DFT results

| Compound | Space group | System | Method | Result |
|---|---|---|---|---|
| Au1 Cs1 Sn1 Te3 | C2/m, monoclinic | - | r²SCAN+rVV10 | computed bandgap energy 0.36 eV |
| FeGe2 | P4/mmm | double counting: fixed, bands: pbesol, kelvin: 600 | PBEsol+DMFT at 600 K with a fixed double counting | magnetic-ion contribution to the states at the poorer edge of the DMFT gap (0 if there is no gap or a wide band sets it) 0.00 % |
| S4 Sb1 Sc5 | Immm, orthorhombic | - | derived from r²SCAN and from the RPA on the volume (on r²SCAN's orbitals) | RPA contraction 0.9 % |
| B2 Ca1 Se6 Sr2 | C2/m, monoclinic | lattice parameters set to Ba2CaB2Se6 values | LDA | computed direct gap E_g,dir 1.534 eV |
| Al1 La1 N1 Y2 | P4/mmm, tetragonal | - | r²SCAN | interband contribution to ε_2 at 0.5 eV 3.0; interband contribution to ε_2 at 0.75 eV 4.8; interband contribution to ε_2 at 1 eV 9.1; interband contribution to ε_2 at 1.25 eV 22; interband contribution to ε_2 at 1.5 eV 30; interband contribution to ε_2 at 2 eV 17 |
| La8Zn2Si | C2/m | - | r²SCAN | reflectivity (450 nm) 64 %; reflectivity (550 nm) 66 %; reflectivity (633 nm) 65 %; reflectivity (650 nm) 65 % |
| Co15 Ga2 Sm2 | R-3m, rhombohedral | - | r²SCAN | shear modulus 57.1 GPa; E-modulus 153 GPa; negative ratio of transverse to axial strain 0.34; density 8.87 g/cc; bulk modulus −V(∂P/∂V) 157 GPa; universal anisotropic index 0.62 |
| Na1 Pa1 Pu1 S4 | Imma, orthorhombic | - | r²SCAN+rVV10 | Pa magnetic moment 0.92 μB; Pu magnetic moment 4.73 μB |